compound & symmetry & system & method & remark & result \\
\hline
PbYSbI2 & P3m1 & - & r2SCAN+SOC & - & spin-splitting energy ΔE (VB) 35 meV; coefficient α of the SOC-induced valence-band spin splitting 0.62 eV Å; spin splitting of the conduction band 0.00 meV; CB spin-splitting coefficient α 0.15 eV Å \\
ErNiAl4 & Cmcm & - & r2SCAN meta-GGA & - & ρa(300 K) 12 μΩ cm; b-axis resistivity at room temperature 41 μΩ cm; c-axis resistivity at room temperature 16 μΩ cm \\
orthorhombic Cu2 Zn3 & Fdd2, orthorhombic & - & r2SCAN meta-GGA & - & interband part of Im ε(ω) at a photon energy of 0.5 eV 61; interband part of Im ε(ω) at a photon energy of 0.75 eV 64; interband part of Im ε(ω) at a photon energy of 1 eV 48; interband part of Im ε(ω) at a photon energy of 1.25 eV 36; interband part of Im ε(ω) at a photon energy of 1.5 eV 34; interband part of Im ε(ω) at a photon energy of 2 eV 28 \\
orthorhombic Ge1 Pd3 Se1 & Pmc21, orthorhombic & - & r2SCAN meta-GGA & - & mean atomic volume 18.2 A^3/atom \\
tetragonal K2 La1 O15 Ta5 & P4/mbm, tetragonal & - & r2SCAN meta-GGA & - & stiffness coefficient c11 324 GPa; stiffness coefficient c12 107 GPa; stiffness coefficient c13 83.6 GPa; stiffness coefficient c33 447 GPa; stiffness coefficient c44 79.3 GPa; stiffness coefficient c66 119 GPa \\
triclinic Sn1 Zn3 & P-1, triclinic & - & r2SCAN meta-GGA & - & shear modulus μ 29.1 GPa; E-modulus 74.9 GPa; Poisson's ratio σ 0.28; crystallographic density Dx 6.78 g/cm^3; bulk modulus −V(∂P/∂V) 55.3 GPa; universal anisotropy index A^U 0.52 \\
MoS2/ZrS2 vdW heterojunction & - & - & r2SCAN+rVV10 with HSE06 band edges & this method failed a lab check: barrier for holes & valence band offset of the bottom layer with respect to the top layer -0.745 eV \\
tetragonal Ca1 I4 Rb1 Tl1 & I4mm, tetragonal & - & r2SCAN+rVV10 & - & Vzz(Ca) -0.41 ×10²¹ V/m²; electric field gradient asymmetry η at the calcium nucleus 0.00; abs(CQ) for Ca 0.404 MHz; highest Ca NQR frequency 0.087 MHz \\
rhombohedral Al4 Co2 Pt1 & R3m, rhombohedral & R3m configuration, 75% heteroatomic pairs & r2SCAN meta-GGA & - & crystallographic density Dx 7.384 g/cm^3; mean distance to the closest neighbouring atom 2.428 Å; lattice constant a 4.075 Å; c-axis length 39.48 Å \\
triclinic B3 K1 O6 Zn1 & P-1, triclinic & valence-band holes & r2SCAN+SOC & - & absolute Seebeck coefficient S(T = 900 K) at doping level N = 1e+18 cm⁻³ 822 μV/K; absolute Seebeck coefficient S(T = 900 K) at doping level N = 1e+19 cm⁻³ 624 μV/K; absolute Seebeck coefficient S(T = 900 K) at doping level N = 1e+20 cm⁻³ 425 μV/K; absolute Seebeck coefficient S(T = 900 K) at doping level N = 1e+21 cm⁻³ 227 μV/K \\
orthorhombic Ba2 F2 S3 V1 & Pnma, orthorhombic & T/K = 600 & r2SCAN meta-GGA & - & phonon frequency below which 50% of the heat is carried 39 1/cm; phonon frequency below which 90% of the heat is carried 113 1/cm \\
antifluorite potassium telluride & - & - & HSE06 hybrid DFT & - & theoretical band gap Eg 2.91 eV \\
tetragonal Co1 Sn4 & P4/nbm, tetragonal & - & r2SCAN+rVV10 & - & crystallographic density Dx 8.09 g/cm^3; cohesion energy 3.72 eV atom⁻¹; Fermi-level density of states 0.368 per eV per atom \\
W0.75Mo0.25S2/ZrSSe vdW heterojunction & - & - & r2SCAN+rVV10 with HSE06 band edges & - & conduction band offset of the top layer with respect to the bottom layer 1.006 eV \\
triclinic F6 In1 Ni1 & P-1, triclinic & - & r2SCAN+U & - & energy above the convex hull 23 meV atom⁻¹; crystallographic density Dx 4.83 g/cm^3 \\
L12 Ni3In & - & uniaxially strained by +1% along [110] & PBEsol+DMFT & - & largest long-lived d-shell local moment in the paramagnetic state 0.207 μ_B; largest instantaneous d-electron local moment 1.002 μ_B; quasiparticle mass enhancement factor m*/mb 1.910 \\
Sc4P3Te & P63/mmc & - & r2SCAN meta-GGA & - & volume-normalised absorption cross-section of a small spherical particle in water over 400–700 nm 12 μm²/μm³; volume-normalised absorption cross-section of a small spherical particle in water over 700–1350 nm 7.7 μm²/μm³ \\
cubic In2 Ni1 & Fm-3m, cubic & (001) biaxial strain, ε = +2% & BLYP & - & average DOS within approximately ±0.2 eV of the Fermi level 0.517 states/eV per atom; average electron speed at the Fermi level 8.417 10⁵ m/s; elastic strain energy 5.142 meV atom⁻¹; mean in-plane stress σ∥ (positive = tensile) 2.021 GPa \\
tetragonal As2 Ir1 K1 Mn1 & I-4m2, tetragonal & - & r2SCAN meta-GGA & - & magnetic moment 0.00 μ_B/atom \\
tetragonal Ca1 Cl2 I2 Rb2 & I4/mmm, tetragonal & - & rSCAN & - & mean atomic volume 38.3 A^3/atom \\
rhombohedral Fe1 Na2 O6 Re1 & R-3, rhombohedral & - & r2SCAN+U shifted to the HSE06 gap & - & theoretical energy difference ΔE (absorption onset minus band gap) 0.11 eV; energy at which direct absorption first reaches 10 per micrometre 3.03 eV; optical absorption coefficient for vertical transitions at a wavelength of 589 nm 0.00 per μm; maximum theoretical PV efficiency for a 0.5-micrometer-thick absorber (direct absorption only) 7.8 % \\
triclinic Au1 Bi1 S2 & P1, triclinic & - & HSE06 hybrid DFT & - & theoretical min. direct gap 1.92 eV; theoretical band gap with SOC 0.93 eV; theoretical Eg^dir (with SOC) 1.33 eV \\
monoclinic B2 Na3 O6 Sc1 & P21/c, monoclinic & T/K = 300 & r2SCAN meta-GGA & - & CV/V 2.64 MJ/(m³ K) \\
monoclinic Ba6 Pd1 S5 & C2/m, monoclinic & - & r2SCAN+rVV10 shifted to the HSE06 gap & - & long-wavelength index of refraction 2.35; high-frequency dielectric constant ε∞ 5.54; refractive index at a wavelength of 589 nm 2.77; long-wavelength birefringence 0.004; refractive-index anisotropy at 589 nm 0.040; energy at which direct absorption first reaches 1 per micrometre 2.23 eV \\